DFT results

Formula, Space group, lab value, Method, Result
Ca₃SbTe, Cmce, -, r2SCAN+rVV10, slope of Eg versus pressure -24.0 meV/GPa; theoretical band-gap deformation potential dE_g/d ln V 0.89 eV; theoretical direct-gap volume deformation potential aV 0.31 eV; bulk modulus of elasticity 37.3 GPa
CaSrSiO₄, P2₁/m, -, r²SCAN, slope of Eg versus pressure 94.7 meV/GPa; theoretical band-gap deformation potential dE_g/d ln V -6.70 eV; theoretical direct-gap volume deformation potential aV -6.70 eV; bulk modulus of elasticity 70.7 GPa
NiMg₇O₈, P4/mmm, -, r2SCAN+U, slope of Eg versus pressure 10.6 meV/GPa; theoretical band-gap deformation potential dE_g/d ln V -1.82 eV; logarithmic derivative of the magnetic moment with respect to volume 0.05; bulk modulus of elasticity 171 GPa
AlSb, -, "pressure slope of the gap -16 meV/GPa (indirect, Gamma-X), bulk modulus 58.2 GPa (zincblende)", r2SCAN+rVV10, slope of Eg versus pressure -23.4 meV/GPa; theoretical band-gap deformation potential dE_g/d ln V 1.34 eV; theoretical direct-gap volume deformation potential aV -8.47 eV; bulk modulus of elasticity 57.3 GPa
GeV(BO3)2, R-3, -, r2SCAN+U, slope of Eg versus pressure -10.0 meV/GPa; theoretical band-gap deformation potential dE_g/d ln V 1.71 eV; theoretical direct-gap volume deformation potential aV 1.45 eV; logarithmic derivative of the magnetic moment with respect to volume 0.07; bulk modulus of elasticity 170 GPa
PbTeF₆, P2₁/c, -, r²SCAN, slope of Eg versus pressure -8.0 meV/GPa; theoretical band-gap deformation potential dE_g/d ln V 0.19 eV; theoretical direct-gap volume deformation potential aV 0.03 eV; bulk modulus of elasticity 23.8 GPa
ilmenite-type ZnSnO3, R-3, -, r²SCAN, slope of Eg versus pressure 27.7 meV/GPa; theoretical band-gap deformation potential dE_g/d ln V -4.60 eV; theoretical direct-gap volume deformation potential aV -4.38 eV; bulk modulus of elasticity 166 GPa
C₆H₁₆N₂O₁₀Te₂V₂, P-1, -, r2SCAN+rVV10, slope of Eg versus pressure -40.9 meV/GPa; theoretical band-gap deformation potential dE_g/d ln V 1.08 eV; theoretical direct-gap volume deformation potential aV 0.95 eV; bulk modulus of elasticity 26.3 GPa
C₂H₅AgN₂O₅, P2₁/c, -, r2SCAN+rVV10, slope of Eg versus pressure -50.6 meV/GPa; theoretical band-gap deformation potential dE_g/d ln V 1.54 eV; theoretical direct-gap volume deformation potential aV 2.30 eV; bulk modulus of elasticity 30.5 GPa